At the r²SCAN level, cubic HfS₂ [Fd3̄m] shows a volume of the conventional unit cell (48 atoms) of 1111 Å³ and a volume per atom of 23.15 Å³.
At the r²SCAN level, hexagonal BiGdO₃ [P6₃/mmc] shows a unit cell volume (10 atoms) of 167.7 Å³.
According to MACE-MPA-0 (machine-learned potential), monoclinic ordered Ba₀.₅Ca₀.₅Cu₄Sb₂ [C2/m] has a volume of the unit cell of 576.5 Å³ and a number of atoms in the cell of 28.
At the r²SCAN+U level, orthorhombic Mn₂TmO₅ [Pbam] shows a cell volume V (Z = 4) of 341.1 Å³.
According to r²SCAN, triclinic Na₈O₁₀P₂ [P1̄] has a volume of the conventional unit cell of 264.6 Å³ and a number of formula units Z of 1.
According to GGA-PBEsol, Zr3W2Si3 [P63/mcm] has a cell volume V of 266.4 Å³ and a number of formula units Z of 2.
According to GGA-PBEsol, monoclinic SnHfO₄ [P2₁/c] has a conventional cell volume (Z = 2) of 148.4 Å³.
According to r²SCANh, monoclinic Nb₁₂Bi₃LuO₃₆ [Cm] has a conventional cell volume of 1314 Å³ and a number of atoms in the cell of 104.